Ag5Fe4 (#139) was studied in PBEsol, where its formation energy from the elements equals 0.29 eV per atom. Within r²SCAN+rVV10, La2Pb4O7 (#2) is found to have a theoretical density of 8.01 g/cm3, an energy above the convex hull of competing phases of -19 meV atom⁻¹ and a cohesive energy (E_coh) of 5.38 eV per atom. Within r²SCAN, LiUO6P (#2) is found to have a hole mass 23° off [1−10] of 3.3 m0, an effective hole mass at 27 degrees from the direction perpendicular to the a–c plane of 4.2 m0 and a hole mass 9° off [101] of 12 m0. Within r²SCAN, ordered Hf0.75Zr2.25O (#155) is found to have a density of states at the Fermi energy including spin-orbit interaction of 0.35 per eV per atom and a spin-orbit-corrected cohesive energy E_coh of 6.49 eV per atom. Within r²SCAN, La2Zn4Ga3Si (P-4m2) is found to have a wavelength of the dip in reflectivity of 690 nm and a reflectance at the local minimum of the reflection spectrum of 55 %. NiAg2SiTe4 (#121) was studied in MACE-MPA-0 (machine-learned potential), where its minimum optical phonon frequency ω_min at the Γ point (imaginary modes negative) equals 50.27 cm-1. A Pr dopant on a Zn site in ordoñezite (ZnSb2O6) was studied in r²SCAN with HSE06 band edges (remark: further charges may be stable; 4f levels left out), where its donor level (0/+) above Ev equals 2.74 eV and its donor ionization energy (0/+) equals 0.02 eV. Within r²SCAN, Fe4CaRbAs4 (#123) (remark: has imaginary modes; without LO-TO splitting) is found to have an ω_max(Γ) of 272 cm-1.